{"compound": "SrPdF4", "space_group": "I4/mcm, #140", "method": "r2SCAN", "electronic permittivity": 2.63, "ionic permittivity": 3.20, "refractive index": 1.62, "birefringence": 0.051, "reflectance below the gap": 0.056, "electronic polarisability [Å³ per formula unit]": 7.62}
{"compound": "Na2LiBe2F7", "space_group": "P-421m", "method": "r2SCAN", "remark": "signs depend on the cell's orientation", "second-harmonic coefficient (d14) [pm/V]": 0.02}